Computed values

DFT (PBEsol) predicts that Cu4Hg2Si2S4TeSe3 (No. 1) has a cell volume of 334.9 Å³ and a number of formula units Z of 1.
DFT (r2SCAN) gives Ag4Zn2F9 (No. 15) a volume of the unit cell (Z = 4) of 848.4 Å³.
DFT (PBE) gives 21R-silicon carbide a cell volume (hexagonal axes) of 447.8 Å³ and a number of formula units Z of 21.
PET-MAD-S 1.6 (machine-learned potential) predicts that ZnP2 (zinc diphosphide) (No. 33) has a unit cell volume (12 atoms) of 236.3 Å³.
DFT (r2SCAN) gives ScZr2VN4 (No. 65) a conventional cell volume (16 atoms) of 180.5 Å³.
r2SCAN+rVV10 gives PbYCuS3 (No. 62) a unit cell volume (Z = 4) of 513.6 Å³ and a volume per atom of 21.40 Å³.
BLYP predicts that Ti4Co2Al3Ga3 (No. 139) has a unit cell volume of 362.6 Å³, a number of atoms in the cell of 24 and a volume per atom of 15.11 Å³.
EAM (force field) predicts that Pd6Pt2Ag (No. 71) has a unit-cell volume (Z = 2) of 266.6 Å³ and a volume per atom of 14.81 Å³.
PBE+D3(BJ) gives W3MoS8 (No. 44) a conventional cell volume of 417.1 Å³ and a number of formula units Z of 2.
r2SCAN+rVV10 gives MgSi2Se5 (C2/c) a volume of the conventional unit cell (Z = 8) of 1639 Å³.
N12 predicts that Sr2Al3GaSe8 (No. 6) has a unit-cell volume (14 atoms) of 368.3 Å³ and a volume per atom of 26.30 Å³.
DFT (PBEsol) predicts that Pd3CoAg2 (No. 123) has a cell volume (Z = 1) of 87.59 Å³.
r2SCAN+rVV10 gives RbKS2 (No. 189) a unit cell volume (12 atoms) of 384.2 Å³ and a volume per atom of 32.02 Å³.
DFT (PBEsol) predicts that rhombohedral Al4C3 (R-3m) has a cell volume (hexagonal axes) of 241.0 Å³, a number of formula units Z of 3 and a volume per atom of 11.48 Å³.
vdW-DF3-opt2 gives Pt3Pd2Cu (P-3m1) a volume of the conventional unit cell (6 atoms) of 87.64 Å³.
PET-OMat-S (machine-learned potential) gives ScInN2 (P4/nmm) a unit cell volume of 98.40 Å³ and a number of atoms in the cell of 8.
HSE03 gives Rb2ScAlF4Cl4 (I4/mmm) a conventional cell volume (Z = 2) of 511.2 Å³.
DFT (r2SCAN) predicts that Cd2Zn3HgS5Te (No. 1) has a volume of the conventional unit cell of 284.9 Å³ and a number of formula units Z of 1.
DFT (r2SCAN) gives Ba2Ag5In5 (No. 47) a unit-cell volume of 305.5 Å³ and a number of atoms in the cell of 12.
PET-OMat-S (machine-learned potential) gives Sn3As2Se3S3 (P1) a unit-cell volume (Z = 1) of 302.9 Å³ and a volume per atom of 27.54 Å³.
SevenNet-0 (machine-learned potential) gives TaCrN (No. 157) a unit cell volume (Z = 3) of 104.9 Å³.
vdW-DF-C09 gives AuAg7InPb (Pm) a unit cell volume (Z = 1) of 186.5 Å³.
PET-MAD-S 1.6+D3(BJ) (machine-learned potential) gives Ga2TaAsO8 (Cmmm) a unit cell volume (24 atoms) of 242.6 Å³ and a volume per atom of 10.11 Å³.
PET-OMAD-S (machine-learned potential) gives ScGa2Al4P7 (No. 44) a cell volume (28 atoms) of 589.5 Å³.
DFT (PBEsol) predicts that Sc2MgS4 (No. 227) has a unit cell volume of 1186 Å³ and a number of atoms in the cell of 56.
DFT (r2SCAN) predicts that ZrVW (No. 74) has a cell volume V of 209.4 Å³, a number of formula units Z of 4 and a volume per atom of 17.45 Å³.
r2SCAN+rVV10 gives FeSeS (No. 14) a volume of the conventional unit cell of 177.5 Å³ and a number of formula units Z of 4.
DFT (r2SCAN) gives Zr2TlC (P63/mmc) a unit-cell volume of 148.5 Å³, a number of formula units Z of 2 and a volume per atom of 18.56 Å³.
PET-OMAD-S (machine-learned potential) gives In3Al2AsN2P2 (No. 8) a volume of the unit cell of 381.5 Å³ and a number of atoms in the cell of 20.
DFT (r2SCAN) gives ZnSe (Fm-3m) a conventional cell volume of 150.2 Å³ and a number of atoms in the cell of 8.
DFT (PBE) predicts that HgZnTe2 (P3m1) has a cell volume (4 atoms) of 132.6 Å³.
DFT (r2SCAN) gives Co2PdTe2 (No. 139) a unit-cell volume of 186.2 Å³ and a number of formula units Z of 2.